{"compound": "rhombohedral Cs2BaEuCl6", "space_group": "R3, #146", "method": "GGA-PBE", "unit cell volume (hexagonal axes) [Å³]": 1170, "number of formula units Z": 3}
{"compound": "tetragonal Li4SrN2", "space_group": "I4_1/amd, #141", "method": "GGA-PBEsol", "conventional cell volume (28 atoms) [Å³]": 381.7}
{"compound": "rhombohedral MoCu5", "space_group": "R-3c, #167", "method": "LDA", "cell volume V (hexagonal axes) [Å³]": 425.6, "number of formula units Z": 6}
{"compound": "monoclinic SbAl2PAs2", "space_group": "Cm, #8", "method": "GGA-PBEsol", "conventional cell volume [Å³]": 298.9, "number of formula units Z": 2, "volume per atom [Å³]": 24.91}
{"compound": "orthorhombic SnSi2O6", "space_group": "C222, #21", "method": "MACE-MPA-0 (machine-learned potential)", "cell volume V (Z = 2) [Å³]": 296.7, "volume per atom [Å³]": 16.49}
{"compound": "BaSrAu4Ag2Zn4", "space_group": "C2/m", "method": "GGA-PBEsol", "cell volume [Å³]": 496.5, "number of formula units Z": 2}
{"compound": "triclinic Cs4Rb6Cd2O7", "space_group": "P-1, #2", "method": "r²SCAN", "unit-cell volume [Å³]": 526.1, "number of atoms in the cell": 19}
{"compound": "La2CF2", "space_group": "P-3m1", "method": "r²SCAN", "unit cell volume (5 atoms) [Å³]": 91.18}
{"compound": "rhombohedral LiInSe", "space_group": "R-3m, #166", "method": "r²SCAN+rVV10", "conventional cell volume (hexagonal axes, 18 atoms) [Å³]": 415.8}
{"compound": "Os2WSi", "space_group": "Pnma", "method": "GGA-PBE", "unit cell volume [Å³]": 233.0, "number of atoms in the cell": 16}
{"compound": "NiAgAl2", "space_group": "R3m", "method": "PW91", "unit cell volume (hexagonal axes) [Å³]": 180.4, "number of atoms in the cell": 12, "volume per atom [Å³]": 15.03}
{"compound": "B1 MgSe", "method": "r²SCAN", "cell volume [Å³]": 163.9, "number of atoms in the cell": 8}
{"compound": "monoclinic LaGa3Al4O12", "space_group": "Cm, #8", "method": "MACE-MPA-0+D3(BJ) (machine-learned potential)", "conventional cell volume [Å³]": 464.7, "number of formula units Z": 2}
{"compound": "monoclinic Nd2Ti2O7", "space_group": "P2_1, #4", "method": "r²SCAN+D3", "unit cell volume [Å³]": 540.3, "number of formula units Z": 4}
{"compound": "Ba2HfSnO6", "space_group": "P-3m1", "method": "HSE", "conventional cell volume (30 atoms) [Å³]": 445.5}
{"compound": "tetragonal TiPtNiZn", "space_group": "I-4m2, #119", "method": "HSE", "conventional cell volume [Å³]": 108.3, "number of atoms in the cell": 8}
{"compound": "RbHg2", "space_group": "Imma", "method": "r²SCAN", "conventional cell volume [Å³]": 416.5, "number of formula units Z": 4, "volume per atom [Å³]": 34.71}
{"compound": "BaAgSi2P3", "space_group": "P21/m", "method": "GGA-PBEsol", "unit cell volume [Å³]": 308.4, "number of formula units Z": 2, "volume per atom [Å³]": 22.03}
{"compound": "orthorhombic SrLaAg10", "space_group": "Pmmm, #47", "method": "r²SCAN", "cell volume V (Z = 1) [Å³]": 257.0, "volume per atom [Å³]": 21.42}
{"compound": "Ga5Al4SbAs6P2", "space_group": "Imm2", "method": "HSE", "unit-cell volume (36 atoms) [Å³]": 826.9, "volume per atom [Å³]": 22.97}
{"compound": "orthorhombic U2CSe2", "space_group": "Pnma, #62", "method": "r²SCAN+rVV10", "unit cell volume [Å³]": 410.0, "number of atoms in the cell": 20}
{"compound": "orthorhombic Mg3Zn2O5", "space_group": "Immm, #71", "method": "MACE-MPA-0 (machine-learned potential)", "volume of the conventional unit cell [Å³]": 197.4, "number of formula units Z": 2}
{"compound": "orthorhombic ordered PbZr0.5Ti0.5O3", "space_group": "Pmm2, #25", "method": "r²SCAN", "unit cell volume [Å³]": 138.4, "number of atoms in the cell": 10}
{"compound": "orthorhombic TiAuZnSn", "space_group": "Pmmm, #47", "method": "vdW-DF", "unit cell volume (Z = 1) [Å³]": 75.96}